DFT results

r²SCAN predicts that CS₃Se₂Y₆ (C2/m) has an imaginary dielectric function ε_2 (interband only) at 0.5 eV of 59, an imaginary dielectric function ε_2 (interband only) at 0.75 eV of 25, an imaginary dielectric function ε_2 (interband only) at 1 eV of 18, an imaginary dielectric function ε_2 (interband only) at 1.25 eV of 15, an imaginary dielectric function ε_2 (interband only) at 1.5 eV of 6.8 and an imaginary dielectric function ε_2 (interband only) at 2 eV of 3.1.
r²SCAN+U gives CrLiMnO₄ (Imma) a total magnetic moment per atom of 0.00 μB per atom.
HSE06+SOC gives electrons in AsLaP₄ (P2₁/m) a Seebeck coefficient S at T = 300 K and doping concentration 1e+18 cm⁻³ of -397 μV/K, a Seebeck coefficient S at T = 300 K and doping concentration 1e+19 cm⁻³ of -206 μV/K and a Seebeck coefficient S at T = 300 K and doping concentration 1e+20 cm⁻³ of -64 μV/K.
r²SCAN+rVV10 with HSE06 band edges predicts that interstitial H in Ta6O13(TeO3)2 (P63/m) (in the growth that favours it most) (remark: further charges may be stable) has a ΔH_f (E_F = E_VBM + E_g/2) of 0.22 eV.
r²SCAN with HSE06 band edges gives O-site Cl in As₂Ba₃O₈ (R-3m) (growth environment most conducive to this defect, lattice site 6c (0, 0, 0.33)) (remark: further charges may be stable) a formation energy E_f of the defect with charge 0 for a Fermi level at the top of the valence band of 2.88 eV and a formation energy E_f of the defect with charge -1 for a Fermi level at the top of the valence band of 6.41 eV.
HSE06 predicts that Br₃Cs (R-3m) has a cell volume per atom of 60.0 Å3/atom.
r²SCAN gives Na2CaSi4 (R-3m) a K_0 of 30 GPa.
derived from AMSET without the carriers' screening of phonons (r²SCAN's bands fitted to HSE06's, with spin-orbit coupling), and from the phonons' Boltzmann equation (r²SCAN) gives Ag2PdO3 (Cm) (temperature: 300) a dimensionless figure of merit at 900 K, optimised over electron concentration, with the phonon thermal conductivity scaled from 300 K of 1.51.
rev-vdW-DF2 predicts that AsGa₃SeTe₂ (Cm) has a formation enthalpy of -0.35 eV/atom.
r²SCAN gives CsH₄N₂Rb (Pm) (biaxial ε_∥ = +1.5%, (001) plane) a minimum optical phonon frequency ω_min at the Γ point (imaginary modes negative) of 31.02 1/cm, an ε_∞ (isotropic average) of 2.642 and a mean long-wavelength refractive index of 1.625.
HSE06 gives AgLiPd₂Zr₂ (Amm2) (remark: without LO-TO splitting) a highest optical phonon frequency at Γ of 460 1/cm.
r²SCAN+rVV10 predicts that Ba₄S₂SeTe (P2/m) has a K/G of 1.75, a longitudinal wave velocity of 3.90 km s⁻¹, a transverse acoustic velocity of 2.22 km s⁻¹, an average acoustic velocity of 2.47 km s⁻¹, a Debye temperature (Θ_D) of 222 K and a minimum lattice thermal conductivity of 0.43 W/(m·K).